alpha-GeSe in Pnma by rev-vdW-DF2 -> cell volume V 187.6 Å³, number of formula units Z 4
tetragonal DyCoGa5 in P4/mmm by r2SCAN -> unit cell volume 117.7 Å³, number of atoms in the cell 7
monoclinic RbH2CdOI3 in Cc by PBEsol -> volume of the unit cell (Z = 4) 954.9 Å³
tetragonal SrPb2SnTe4 in P4/mmm by r2SCAN -> unit cell volume 280.9 Å³, number of atoms in the cell 8, volume per atom 35.11 Å³
cubic Ca3GeO5 in P-43m by rigid-ion Morse (force field) -> unit cell volume 133.5 Å³, number of formula units Z 1
monoclinic MgHg3O4 in Pm by SevenNet-0+D3(BJ) (machine-learned potential) -> unit cell volume 130.3 Å³, number of formula units Z 1
rhombohedral ordered Ni3Si0.5Ge0.5 in R-3m by MACE-MPA-0 (machine-learned potential) -> unit cell volume (hexagonal axes) 533.0 Å³, number of atoms in the cell 48
Y2Hf4Al3C3 in C2/c by r2SCAN -> conventional cell volume 844.8 Å³, number of atoms in the cell 48, volume per atom 17.60 Å³
tetragonal Pb4SSe3 in P4/mmm by PBE -> unit cell volume 234.2 Å³, number of formula units Z 1, volume per atom 29.28 Å³
hexagonal ordered Si0.5Sn0.5 in P6_3mc by PET-OMat-S (machine-learned potential) -> volume of the conventional unit cell (12 atoms) 335.8 Å³
orthorhombic K2Cd3Te4 in C222 by HSEsol -> unit cell volume (18 atoms) 615.4 Å³
orthorhombic TaW3S8 in Imm2 by LDA -> volume of the conventional unit cell 410.9 Å³, number of formula units Z 2, volume per atom 17.12 Å³